Ru7B3 (P63mc); r2SCAN; net moment 0.00 μB/formula unit
chalcopyrite copper indium telluride; r2SCAN+rVV10; total magnetic moment per formula unit 0.00 μB
KInS$_{2}$ (R$\bar{3}$m); r2SCAN+rVV10; net magnetisation per formula unit 0.00 Bohr magnetons
Ca3ThGe4 (Pmm2); r2SCAN; net magnetisation per formula unit 0.52 Bohr magnetons
HgUO4 (Cmmm); r2SCAN+rVV10; total magnetic moment per formula unit 0.00 μB
CaFeNiSi2 (I-4m2); r2SCAN; net moment 0.00 μB/formula unit
RhNi$_{4}$ (I4/mmm); rVV10; net magnetic moment 3.44 μB per formula unit
half-Heusler YNiSb; r2SCAN; magnetic moment per formula unit 0.00 μB
Mn2Fe3Ge3 (Cmcm); r2SCAN (remark: the magnetic order is undecided); magnetic moment 13.33 μB per formula unit
NdNiGe2 (Cmcm); r2SCAN (remark: 4f moments left out); net magnetic moment 0.00 μB/formula unit
NiFe (R$\bar{3}$m); PBEsol; magnetic moment 0.00 μB/formula unit
Cu2CdSiS4 (I-42m); HSE06; total magnetic moment 0.00 μB per formula unit
Ba$_{5}$In$_{2}$Sb (I4/mcm); r2SCAN; net moment 2.17 μB/formula unit
WFe$_{2}$B$_{2}$ (Cmmm); r2SCAN (remark: the magnetic order is undecided); total magnetic moment 3.73 μB per formula unit
Pt$_{4}$In$_{3}$Ge$_{4}$ (R$\bar{3}$m); LDA; net magnetic moment 0.00 μB per formula unit
La2PoI2 (P-3m1); PBE; total magnetic moment 0.00 μB/formula unit
LiYSn (P6$_{3}$mc); HSE06; total magnetic moment 0.00 μB/formula unit
FePtNi$_{6}$ (Pmm2); LDA (remark: another spin order may be lower); net magnetic moment 6.58 μB per formula unit
titanium(III) oxide (C2/m); PBEsol; total magnetic moment per formula unit 0.00 μB
GaHfS$_{3}$ (P$\bar{3}$m1); r2SCAN+rVV10; net moment per formula unit 0.00 μB
Be$_{2}$PF (R$\bar{3}$m); r2SCAN; net magnetic moment 0.00 μB per formula unit
cesium telluride (Pbcm); r2SCAN; net magnetisation per formula unit 0.00 Bohr magnetons
FeRh$_{4}$ZnPb$_{2}$ (P4/mmm); PBEsol (remark: another spin order may be lower); total magnetic moment per formula unit 3.93 μB
TiMoHf$_{2}$ (Fm$\bar{3}$m); r2SCAN; total magnetic moment 0.00 μB per formula unit